Calculated properties

| Compound | Space group | Case | Functional | Electron-phonon mass enhancement parameter λ | Electronic MFP λe (T = 300 K) [nm] |
|---|---|---|---|---|---|
| AgBaCaCu | Amm2 | keeping the BaCaAuAg lattice | r²SCAN | 0.361 | 7.157 |
| AlOSc3 | Pmmm | keeping the Sc3InO lattice | GGA-PBEsol | 0.297 | 5.692 |